r2SCAN predicts that LaO$_{4}$Y (Cm) (temperature: 600 K) has a median mean free path of heat-carrying phonons of 14 nm, a median group velocity of heat-carrying phonons of 3.1 km s⁻¹ and a κ-weighted median phonon relaxation time of 4.4 ps.

r2SCAN predicts that CrEuO$_{6}$Te (P$\bar{3}$1c) (temperature: 300 K) has a median mean free path of heat-carrying phonons of 34 nm, a median group velocity of heat-carrying phonons of 2.6 km s⁻¹ and a κ-weighted median phonon relaxation time of 12 ps.